Simulation summary

Mg2HfTi in R3m was studied in DFT (r2SCAN), where its states at Fermi level with spin-orbit coupling equals 0.50 per eV per atom and its cohesive energy with spin-orbit coupling equals 3.45 eV/atom.
Within r²SCAN+rVV10, NaZnAs in P4/nmm is found to have a net magnetic moment of 0.00 μB/atom.
AgGe3Te4 in Pm was studied in r²SCAN+rVV10, where its elastic constant (C55) equals 23.9 GPa, its elastic constant (C66) equals 24.0 GPa, its elastic constant (C25) equals 11.6 GPa and its elastic constant (C35) equals 6.0 GPa.
Within DFT (r2SCAN), BiAu4Mn in P4/mmm is found to have a field gradient Vzz (Mn) of -0.84 ×10²¹ V/m², a field gradient's asymmetry (Mn) of 0.00, a quadrupole coupling size (Mn) of 6.70 MHz, a highest NQR line (Mn) of 2.01 MHz, a field gradient Vzz (Bi) of 14.3 ×10²¹ V/m² and a field gradient's asymmetry (Bi) of 0.00.
Within DFT (r2SCAN), Hg2Zn2SSe3 in P3m1 is found to have a volume of 25.1 Å³/atom.
Within r²SCAN+U, Sr3Mn2GaO9 in P-3m1 is found to have a colour CIELAB (L*) of 55, a colour CIELAB (a*) of -4, a colour CIELAB (b*) of -1 and a colour CIELAB (C*) of 4.
Ag4Hf in I4/m was studied in DFT (r2SCAN), where its formation energy equals 0.01 eV/atom.
Al2CuAsSe2 in I-4m2 was studied in DFT (r2SCAN), where its bulk over shear modulus equals 2.11, its longitudinal sound speed equals 5.21 km/s, its transverse sound speed equals 2.81 km/s, its mean sound speed equals 3.13 km/s, its Debye temperature equals 333 K and its minimum lattice thermal conductivity equals 0.77 W/(m K).